Simulation summary

Calculations on Ba5PHF8 (P4mm) with G0W0@HSE06 yield a least direct gap by G0W0 from HSE06 of 4.01 eV and an excess of the least direct gap over the band gap by G0W0 from HSE06 of 0.00 eV.